DFT results

crystal & space group & system & method & remark & result & experiment \\
\hline
KLiZnCl$_{4}$ & I$\bar{4}$, #82 & - & r2SCANh & - & volume per atom 26.4 Å³/atom & - \\
LaYBr3Cl3 & P-6 & - & GGA-PBE & - & volume per atom 28.1 Å³/atom & - \\
B$_{2}$AlP$_{2}$As & P3m1, #156 & - & GGA-PBEsol & - & softest optical mode frequency at q = 0 (negative if unstable) 74.90 cm-1 & - \\
Hg4In3Ga5S16 & I-4 & - & HSE06 hybrid DFT & - & calculated band gap 2.44 eV & - \\
Ga$_{6}$S$_{7}$ & P3m1, #156 & - & GGA-PBEsol & - & formation energy -0.65 eV atom⁻¹ & - \\
lead fluoride & Fm$\bar{3}$m, #225 & at 20 GPa & PBE0@PBE & - & calculated band gap 6.14 eV & PbF2 (CaF2 type, Fm-3m) at ambient pressure: band gap = 5.0 eV (approximate) \\
sodium copper trifluoride & P$\bar{1}$, #2 & - & r2SCAN meta-GGA & - & formation energy -2.32 eV atom⁻¹ & - \\
Mo$_{12}$Pt$_{2}$AgAl & P2/m, #10 & -1% biaxial strain in the (010) plane & SCAN & - & volume per atom 15.1 Å³/atom & - \\
rock-salt SnAs & Fm-3m & - & GGA-PBEsol & doubtful & D(E) averaged from about 0.4 eV below to about 0.4 eV above E$_{F}$ 0.353 states/eV per atom; G$_{H}$ 37.81 GPa; E$_{Hill}$ 96.91 GPa; ν (Hill average) 0.282; longitudinal sound velocity v$_{l}$ (polycrystalline) 4.254 km/s; polycrystalline shear wave velocity 2.345 km/s & - \\
RhPdPt$_{2}$H & R3m, #160 & - & r2SCAN meta-GGA & the magnetic order is undecided & largest atom-resolved magnetic moment 0.65 μ_B; saturation magnetization 0.33 T; magnitude of the spin polarization at the Fermi level 20 %; min(E$_{non}$-FM) − E$_{FM}$ 1 meV per magnetic atom & - \\
CuTaS$_{2}$ & P6$_{3}$/mmc, #194 & - & r2SCAN meta-GGA & - & density ρ 8.34 g cm⁻³; formation energy with respect to competing phases 162 meV/atom; atomisation energy per atom 5.24 eV atom⁻¹ & - \\
Hf$_{5}$TaFeIn & P4mm, #99 & - & r2SCAN meta-GGA & - & density ρ 12.83 g cm⁻³; formation energy with respect to competing phases 71 meV/atom; atomisation energy per atom 5.92 eV atom⁻¹; density of states at the Fermi level 0.86 per eV per atom & - \\
CaDyS$_{2}$ & Fd$\bar{3}$m, #227 & wavelength: 555, thickness: 200 & GGA-PBEsol & - & reflectance difference between polarizations at 555 nm 0 points & - \\
K$_{4}$ZnP$_{2}$ & R$\bar{3}$m, #166 & - & r2SCAN+rVV10 & - & density ρ 2.01 g cm⁻³; formation energy with respect to competing phases -60 meV/atom; atomisation energy per atom 2.30 eV atom⁻¹ & - \\
Sm2Rh3Ga & R-3m & U: 5, valence: 3 & r2SCAN+U, with Sm³⁺ and U = 5 eV & - & top of the occupied 4f states (r2SCAN+U) -5.3 eV; r2SCAN+U energy of the lowest unoccupied 4f state 0.2 eV & - \\
TaCuNiAl & P4mm, #99 & - & r2SCAN meta-GGA & - & softest optical mode frequency at q = 0 (negative if unstable) 137.9 cm-1; basal-plane ρ$_{e}$-ph at 300 K 17.42 uOhm cm; ρ$_{ph}$(300 K) along c 22.68 uOhm cm; total EPC strength λ 0.627; electron MFP at 300 K 5.564 nm & - \\
BiAlO3 & Cm & wavelength: 1064 & crystal optics for second-harmonic generation (r2SCAN+rVV10's bands, shifted to HSE06's gap) & - & birefringence (λ = 1064 nm) 0.260; shortest phase-matching SHG output wavelength 402 nm & - \\
perovskite iron(II) titanate & Pnma, #62 & - & r2SCAN+U & - & largest atom-resolved magnetic moment 3.42 μ_B; min(E$_{non}$-FM) − E$_{FM}$ -18 meV per magnetic atom & FeTiO3 (ilmenite, R-3): ordered moment = 4 μB (for Fe) \\
WS$_{4}$ & Cm, #8 & - & r2SCAN+D4 & - & magnetization M 0.00 μB per atom & - \\
NaMn7O12 & Im-3 & - & r2SCAN meta-GGA & - & density ρ 5.13 g cm⁻³; formation energy with respect to competing phases 0 meV/atom; atomisation energy per atom 4.96 eV atom⁻¹; density of states at the Fermi level 0.20 per eV per atom & - \\
NbCuAl & Cmcm, #63 & - & GGA-PBE & - & magnetization M 0.00 μB per atom & - \\
AlMoSCl$_{4}$ & C2/c, #15 & - & r2SCAN+U+rVV10 & - & volume per atom 22.1 Å³/atom & - \\
potassium tribromide & P3$_{1}$21, #152 & - & r2SCAN+rVV10 & - & magnetization M 0.00 μB per atom & - \\
Ac2SiO4Se & Pbcm & - & HSE06 hybrid DFT & - & formation energy -3.21 eV atom⁻¹ & - \\
Pb$_{7}$Bi$_{4}$Se$_{13}$ & C2/m, #12 & - & r2SCAN+rVV10 & - & m$_{e}$* 0.16 m0 & - \\
BiCuS2 & R-3m & - & a calculation of effective masses (r2SCAN on HSE06's structure, without spin-orbit coupling) & - & m$_{h}$* along the lightest direction 0.334 m0; m$_{h}$* along the heaviest direction 0.35 m0; VB1–VB2 splitting at the VBM 0.56 eV & - \\
ScTiSe2 & P-3m1 & - & r2SCAN meta-GGA & - & magnetization M 0.00 μB per atom & - \\
ordered Ga$_{0.5}$Al$_{0.5}$Cl$_{2}$ & P4/n, #85 & - & r2SCAN+D4 & - & lowest optical phonon frequency at Γ 27 cm-1; top of the phonon spectrum at Γ with the LO–TO correction applied 516 cm-1 & - \\
Ta$_{3}$O$_{7}$F & Pmmn, #59 & - & r2SCAN+rVV10 & - & minimum optical vibrational frequency 22 cm-1; top of the phonon spectrum at Γ with the LO–TO correction applied 976 cm-1 & - \\
AgI$_{2}$Br$_{2}$ & R$\bar{3}$m, #166 & - & r2SCAN, from the optical spectrum & - & intraband plasma frequency 2.19 eV & - \\
K$_{5}$AgAs$_{2}$ & P6$_{3}$/mmc, #194 & - & r2SCAN+rVV10 & - & magnetization M 0.00 μB per atom & - \\
Pd2Ga3 & P-3m1 & - & r2SCAN, for the best-conducting or the mean polarisation & - & lowest plasmon resonance energy (max-conductivity or avg. polarization) 13.96 eV & - \\